DFT results

LiAlB14 (space group Imma), electrons / r²SCAN with spin–orbit coupling / Seebeck coefficient at 600 K (doping 1e+18 per cm³) -546 μV/K / Seebeck coefficient at 600 K (doping 1e+19 per cm³) -349 μV/K / Seebeck coefficient at 600 K (doping 1e+20 per cm³) -164 μV/K / Seebeck coefficient at 600 K (doping 1e+21 per cm³) -45 μV/K
NdTiGe (space group P4/nmm) / r²SCAN (remark: 4f levels left out) / calculated band gap 0.0 eV
K2Ba6CuTa3Nb6O30 (space group P2/m) / HSE06 / calculated band gap 2.4 eV
RbCrSe2 (space group R-3m) / r²SCAN+rVV10 shifted to the HSE06 gap / calculated onset above band gap 0.48 eV / onset of direct absorption at 10 per μm 2.36 eV / direct absorption at 589 nm 0.00 per μm / efficiency of an ideal solar cell 0.5 μm thick by direct absorption 14.5 %